Compound & Space group & Functional & Fermi-level density of states g(E$_{F}$) in the presence of SOC [per eV per atom] \\
\hline
intermetallic U$_{3}$Rh$_{4}$Sn$_{13}$ & Pm$\bar{3}$n, #223 & DFT (r2SCAN) & 0.47 \\